We ran r2SCAN+rVV10 on Mg3TeO6 (magnesium orthotellurate) [R-3, No. 148] and found that its adhesion energy per unit area on Ag(111) calculated with r2SCAN+rVV10 is 1.40 J/m2, its interface energy with Ag(111) (r2SCAN+rVV10) is 1.65 J/m2 and its r2SCAN+rVV10 wetting ratio with Ag(111) is 0.60.